1. ZnCuSnSiAs4 (I-4, No. 82): LDA B0 75 GPa
2. Na2MnGaF8 (Cmmm): r2SCAN+U shifted to the HSE06 gap refractive index na at 589 nm 1.49, refractive index at 589 nm for light polarized along b 1.40, index of refraction for c-polarized light (589 nm) 1.45
3. AuICl4 (C2/c, No. 15): r2SCAN+rVV10 hull distance 24 meV atom⁻¹, atomization energy per atom 2.12 eV/atom, ρ_calc 4.19 g/cm3, energy of formation including the spin-orbit interaction -0.378 eV/atom
4. Y(SeO4)F (C2/m, No. 12), neutral vacancy on the yttrium sublattice (VY), under yttrium-rich conditions: r2SCAN unrelaxed formation energy E_f 19.08 eV, change in net magnetic moment 1 μ_B
5. CaYTa2O3N3 (R3), (01-15) surface: r2SCAN specific surface energy 1.55 J/m2
6. palladous sulfate (PdSO4) (C2/c, No. 15), for T = 600 K: r2SCAN lattice contribution to the thermal conductivity parallel to a 4.2 W/(m·K), κL,b 1.7 W/(m·K), c-axis phonon thermal conductivity kph 4.1 W/(m·K)
7. vanadium sulfide V5S6 (P-31c, No. 163), for T = 600 K: r2SCAN frequency ω at which the normalized cumulative κL of 100 nm grains reaches 50% 88 cm-1, frequency ω at which the normalized cumulative κL of 100 nm grains reaches 90% 176 cm-1
8. sodium zirconium sulfide Na2ZrS3 (C2/m, No. 12): r2SCAN electric field gradient Vzz at Zr -0.57 ×10²¹ V/m², EFG asymmetry parameter η at the Zr site 0.46, size of the Zr NMR quadrupolar coupling CQ 2.44 MHz, maximum zirconium nuclear quadrupole resonance (NQR) frequency 0.704 MHz
9. Ba6As3O (Cmc21): r2SCAN+rVV10 average phonon frequency of the Ba atoms 78 cm-1, average phonon frequency of the As atoms 107 cm-1, average phonon frequency of the O atoms 266 cm-1
10. platinum silver antimonide PtAgSb6 (C2/m, No. 12): r2SCAN+rVV10 plasma energy 3.28 eV, Fermi velocity vF (rms) 5.25 ×10⁵ m/s, interconnect figure of merit ρλ 25.6 ×10⁻¹⁶ Ω m², minimum plasma energy ħω_p 2.92 eV, highest plasma frequency ωp in any direction 3.68 eV, product of resistivity and electron mean free path along the most favourable axis 21.0 ×10⁻¹⁶ Ω m²
11. CoRuAsO6 (P-31c, No. 163): r2SCAN+U C11 351 GPa, C12 157 GPa, C13 82.1 GPa, C33 180 GPa, C44 61.9 GPa, C15 -11.2 GPa
12. calcium niobium oxide Ca3Nb2O8 (C2/m, No. 12): PBEsol min. optical phonon freq. at Γ (imag. as negative) 56.05 cm-1, average electronic part of the relative permittivity 3.557, long-wavelength refractive index n∞ averaged over polarisation directions 1.886
13. strontium indium selenide SrIn2Se4 (Fddd, No. 70), interstitial indium (In_i): r2SCAN+rVV10 with HSE06 band edges (remark: further charges may be stable) photoluminescence linewidth at room temperature for recombination of a conduction-band electron with the defect in charge state +3 0.55 eV
14. potassium cobalt neptunium sulfide KCoNpS3 (P2_1/m, No. 11): r2SCAN largest sphere-integrated spin magnetic moment 3.18 μ_B
15. beryllium zinc cadmium selenide BeZnCd4Se6 (Cm, No. 8): MS0 ΔEf -0.66 eV/atom
16. Li-Au-Al compound LiAu4Al (C2/m, No. 12): r2SCAN ΔEf -0.38 eV/atom